According to r²SCAN+rVV10, ZrIr3(111) on TiIr3(111) has a work of separation of 6.09 J/m², a shortest distance across of 2.70 Å and a contact potential of -0.273 eV.
According to DFT-r2SCAN, Nb5Mo3 (P4/mmm) has an interband ε2 (3 eV) of 21 and an interband ε2 (5 eV) of 21.
According to DFT-PBEsol, a Nb-on-Zr substitution (site 3 of 6) in Zr6O11 (Pmm2, No. 25) (doped with 16.7% niobium) has a net spin moment of the cell of 0.946 μB and a largest spin moment on one atom of 0.565 μB.
According to DFT-r2SCAN, Ti4SiN3 (P63/mmc, No. 194) (remark: metallic, and in good metals electrons carry most of the heat) has an electronic thermal conductivity by Wiedemann Franz at 300 K of 20 W/(m K), a bulk over shear modulus of 1.56, a longitudinal sound speed of 9.29 km/s, a transverse sound speed of 5.46 km/s, a mean sound speed of 6.06 km/s, a Debye temperature of 814 K and a minimum lattice thermal conductivity of 2.3 W/(m K).
At the r²SCAN with spin–orbit coupling level, holes in SrYAl3O7 (Cmm2) (remark: The holes are so heavy that they may hop rather than move in bands, which the calculation assumes) shows a highest power factor over relaxation time (300 K) of 6.8 ×10¹⁰ W/(m K² s), a highest power factor over relaxation time (600 K) of 11 ×10¹⁰ W/(m K² s) and a highest power factor over relaxation time (900 K) of 14 ×10¹⁰ W/(m K² s).
At the DFT-r2SCAN level, Ca3Ni2Ge4 (C2/m, No. 12) shows a reflectance (450 nm) of 40 %, a reflectance (550 nm) of 44 %, a reflectance (633 nm) of 47 % and a reflectance (650 nm) of 48 %.
At the DFT-r2SCAN level, La3Zn3Si2 (Cmcm, No. 63) shows a mean Bader charge (La) of 1.40 e, a mean Bader charge (Zn) of -0.60 e and a mean Bader charge (Si) of -1.20 e.
According to r²SCAN+rVV10, Tb2TeS2 (Immm, No. 71) has a mean Bader basin volume (Tb) of 16.9 Å³, a mean Bader basin volume (Te) of 52.2 Å³ and a mean Bader basin volume (S) of 32.1 Å³.
At the DFT-HSE06 level, Al4N3P (Cm, No. 8) (fixed Ga4N3P cell) shows an onset of strong absorption (10 per μm) of 4.376 eV, a reflectance at 589 nm of 17.78 %, a refractive index at 589 nm of 2.458, an extinction coefficient at 589 nm of 0.011, a refractive index at 193 nm of 2.862 and an extinction coefficient at 193 nm of 1.449.
According to DFT-r2SCAN, calcium metagermanate perovskite (Pnma, No. 62) has a formation energy of -2.47 eV/atom. Experimentally, CaGeO3 (triclinic, P-1) has a formation enthalpy of -1285.3 kJ/mol (298 K).
At the DFT-r2SCAN level, Ca2AgGe3 (Fmmm, No. 69) shows a wavelength (dip in reflectance) of 700 nm and a reflectance (dip in reflectance) of 41 %.
According to r²SCAN+U, TlCu3Co4O12 (Im-3, No. 204) has an energy above hull of 79 meV/atom, a density of 7.62 g/cm³ and a formation energy with spin-orbit coupling of -0.879 eV/atom.
At the DFT-r2SCAN level, SrMnGa3 (I-4m2, No. 119) shows a mean Bader basin volume (Sr) of 19.0 Å³, a mean Bader basin volume (Mn) of 16.9 Å³ and a mean Bader basin volume (Ga) of 22.5 Å³.
According to DFT-r2SCAN, YCoNiGa2 (I-4m2, No. 119) has a bulk modulus of 110 GPa.
According to DFT-r2SCAN, TaV2Co5 (I4/mmm, No. 139) has a resistivity times mean free path along worst axis of 17.9 ×10⁻¹⁶ Ω m² and a spin polarisation of current of 72 %.
At the PET-OMat-S (machine-learned potential) level, Fe3Ga (Immm, No. 71) (-1% [010] uniaxial strain) (remark: doubtful: it relaxed to a cell whose proportions differ from the given one's by over 8%; without LO-TO splitting) shows a highest zone-center phonon of 271 cm-1.
According to DFT-HSE06, otavite (cadmium carbonate) has a calculated band gap of 4.64 eV.
According to DFT-r2SCAN, V4Mn5Zn (P4/mmm) has a formation energy of -0.23 eV/atom.
At the DFT-PBEsol level, Sc4OSe3 (Cmmm, No. 65) shows a formation energy of -1.88 eV/atom.
At the DFT-HSE06 level, a Si-on-N substitution in Sr2VN3 (C2/c, No. 15) (Wyckoff position 8f (0.22, 0.34, 0.37)) shows a transition level above valence band (+3/+2) of 0.87 eV, a transition level below conduction band (+3/+2) of 1.66 eV, a transition level above valence band (+2/+1) of 1.06 eV, a transition level below conduction band (+2/+1) of 1.47 eV, a transition level above valence band (+1/-1) of 1.86 eV and a transition level below conduction band (+1/-1) of 0.68 eV.
At the r²SCAN+rVV10 level, PtS2 monolayer contacted by PtTe2 shows a unrelaxed work of separation of 0.270 J/m², a spacing of 3.352 Å, a work function of the contact of 4.386 eV and a change of vacuum level on adding the sheet of 0.442 eV.
According to DFT-r2SCAN, Sr2In7 (P-3m1) has a reflectance (450 nm) of 65 %, a reflectance (550 nm) of 65 %, a reflectance (633 nm) of 70 % and a reflectance (650 nm) of 70 %.
At the r²SCAN+rVV10 level, LiTlSrBr4 (P21/m, No. 11) shows a field gradient Vzz (Sr) of 4.15 ×10²¹ V/m², a field gradient's asymmetry (Sr) of 0.61, a quadrupole coupling size (Sr) of 30.6 MHz and a highest NQR line (Sr) of 4.94 MHz.
According to r²SCAN+rVV10, K8Sb2Te (Immm) has a volume of 39.2 Å³/atom.